First-principles data

When hydrogen at an interstitial site in O₄Se₃Sr₄ (Pm) is calculated with r2SCAN with HSE06 band edges, the (0/+) donor level above the valence band is 2.18 eV, the (0/+) donor level below the conduction band is 1.17 eV, the (−/0) acceptor level above the valence band is 2.18 eV and the (−/0) acceptor level below the conduction band is 1.17 eV.